First-principles data

Task: estimate the r2SCAN meta-GGA result for Li11TiP5 (Cm).
Answer: electron DOS mass m<sub>de</sub> 4.9 m_0, N<sub>C</sub> (300 K) 2.7e+20 per cm³, energy separation to the next conduction band 0.29 eV, hole eff. mass 0.70 m_0, valence-band density-of-states effective mass 1.1 m_0 and effective DOS N<sub>v</sub> (T = 300 K) 2.9e+19 per cm³

Task: estimate the r2SCAN meta-GGA result for As<sub>6</sub>Ca<sub>5</sub>Ga<sub>2</sub> (Pbam).
Answer: electron DOS mass m<sub>de</sub> 0.63 m_0, N<sub>C</sub> (300 K) 1.3e+19 per cm³, energy separation to the next conduction band 0.00 eV, hole eff. mass 0.50 m_0, valence-band density-of-states effective mass 1.7 m_0 and effective DOS N<sub>v</sub> (T = 300 K) 5.8e+19 per cm³